compound & space group & system & method & remark & average of the 6 shortest interatomic distances from the doping site [Å] \\
\hline
lanthanum titanium oxide La₄Ti₃O₁₂ & #148 & Ba_{La} defect (6-fold site), 1 in 12 & r²SCAN & doubtful: a label or description may not fit the structure that was computed & 2.677 \\